Calculated properties

| Compound | Symmetry | Functional | Result |
|---|---|---|---|
| AgZnHgI5 | P1 | rev-vdW-DF2 | cell volume V (Z = 1) 312.1 Å³ |
| InGa3N4 | R3m | PBEsol | conventional cell volume (hexagonal axes) 296.7 Å³; number of atoms in the cell 24 |